crystal	space group	functional	shear modulus [GPa]	Young's modulus [GPa]
CoNiGa₃	P3m1, #156	r2SCAN	77	197